crystal, symmetry, theory, excited-electron lifetime at 2 eV from one-shot GW [fs], single-shot GW inelastic MFP of excited electrons at 2 eV [nm], single-shot GW inelastic MFP of excited electrons at 5 eV [nm], inelastic lifetime τ of 2 eV holes in the G0W0 approximation [fs], G0W0 hole inelastic mean free path at 2 eV [nm]
InNY₃, Pm3̄m, G₀W₀@r2SCAN, 3.7, 1.3, 0.5, 6.4, 2.3
InSn, P4/mmm, G₀W₀@r2SCAN, 9.5, 14.2, 3.1, 9.3, 11.6
NbPd₂Te₃, P2₁/m, G₀W₀@r2SCAN, 5.8, 1.1, 1.0, 5.0, 1.1